At the PBEsol+DMFT level, TiVSn2S8 [P-3m1, #164] (biaxial ε∥ = -1.2%, (0001) plane) shows a γ of 36.40 mJ/(mol K²).
At the PBEsol+DMFT level, Y2FeC [Immm, #71] (biaxial ε∥ = +0.5%, (001) plane) shows a γ of 14.672 mJ/(mol K²).
At the PBEsol+DMFT level, Zr2VMo2 [R-3m, #166] (using the Ti2VMo2 cell parameters) shows a γ of 13.955 mJ/(mol K²).
At the PBEsol+DMFT level, CoAgCu3 [R3m, #160] (biaxial ε∥ = -3%, (0001) plane) shows a γ of 32.990 mJ/(mol K²).
At the PBEsol+DMFT level, Co3Zn2Ge2 (0001) [R-3m, #166] (6.4 Å thick film) shows a γ of 10.927 mJ/(mol K²).
According to PBEsol+DMFT, Co5Ge [P2/m, #10] has a γ of 68.58 mJ/(mol K²).
At the PBEsol+DMFT level, ScTiSnN [P-6m2] shows a γ of 5.352 mJ/(mol K²).
At the PBEsol+DMFT level, LaCo2 (11-20) [P6/mmm, #191] (7.8 Å thick film) shows a γ of 34.92 mJ/(mol K²).
At the PBEsol+DMFT level, Hf5Mn4Fe [P4/mmm, #123] shows a γ of 78.25 mJ/(mol K²).
At the PBEsol+DMFT level, a (110)-oriented slab of Co2PtAl3 (thickness: approx. 8 Å, indexing: ordered cell, substitution: Si for outermost Al) shows a γ of 18.180 mJ/(mol K²).
According to PBEsol+DMFT, GdCo2Ge2 [I4/mmm, #139] (under +4.5% shear between [001] and [100]) has a γ of 9.305 mJ/(mol K²).
According to PBEsol+DMFT, Ba2ScMoO6 [C2/m, #12] (using the Ca2ScMoO6 cell parameters) has a γ of 11.45 mJ/(mol K²).
According to PBEsol+DMFT, ε-Ti2N [P42/mnm] has a γ of 4.575 mJ/(mol K²).
According to PBEsol+DMFT, gamma-TiAl [P4/mmm] (+1.2% shear strain between [001] and [110]) has a γ of 5.764 mJ/(mol K²).
At the PBEsol+DMFT level, Hf5Ti3W6 [Pm, #6] shows a γ of 43.43 mJ/(mol K²).
According to PBEsol+DMFT, NbFeIrAl (110) [F-43m, #216] (4.3 Å thick film) has a γ of 19.864 mJ/(mol K²).
At the PBEsol+DMFT level, Ca2Co4B4ON [Cmmm, #65] (-2.4% uniaxial strain parallel to [100]) shows a γ of 19.25 mJ/(mol K²).
At the PBEsol+DMFT level, CoTeI [Pmmn] (+2.4% uniaxial strain along [100]) shows a γ of 3.831 mJ/(mol K²).
According to PBEsol+DMFT, TaNi2Te3 [P2_1/m, #11] has a γ of 7.098 mJ/(mol K²).
According to PBEsol+DMFT, PtMoO4 [P2/c, #13] has a γ of 7.038 mJ/(mol K²).
According to PBEsol+DMFT, CoNi2Cu4 [Immm, #71] has a γ of 71.47 mJ/(mol K²).
At the PBEsol+DMFT level, Zr2NbSi2 [P4/mbm] shows a γ of 4.530 mJ/(mol K²).
According to PBEsol+DMFT, ReFe2Ni [P4/mmm, #123] (at a pressure of 2.5 GPa) has a γ of 38.788 mJ/(mol K²).
At the PBEsol+DMFT level, FeCo2Ni2 [R3m, #160] shows a γ of 86.30 mJ/(mol K²).